DFT results

intermetallic NbW₄Mo in C2/m, No. 12, -3% uniaxial strain along [010] by DFT (r2SCAN) → distance from niobium to the furthest atom in its first coordination sphere 2.803 Å, avg. transverse strain ε_T 1.022 %